crystal & symmetry & functional & result & measured \\
\hline
KPt2S3 & R-3m & DFT (r2SCAN) & formation energy relative to the convex hull 0.0 meV/atom; atomisation energy per atom 4.32 eV/atom; ρ 6.27 g cm⁻³; spin-orbit-corrected formation energy per atom -0.797 eV/atom & KPt2S3 (phase not stated): density 6.44 g/cm³ (288 K) \\
rhombohedral ordered AgI0.8Cl0.2 & R3m & r²SCAN+rVV10 & formation energy relative to the convex hull 45 meV/atom; atomisation energy per atom 2.60 eV/atom; ρ 5.49 g cm⁻³; spin-orbit-corrected formation energy per atom -0.291 eV/atom & - \\
CuPuBr6 & C2/m & r²SCAN+U+rVV10 & formation energy relative to the convex hull 43 meV/atom; ρ 5.37 g cm⁻³; spin-orbit-corrected formation energy per atom -1.125 eV/atom & - \\
Sr2CoNbO6 & Fm-3m & r²SCAN+U & formation energy relative to the convex hull 0.0 meV/atom; ρ 5.99 g cm⁻³ & - \\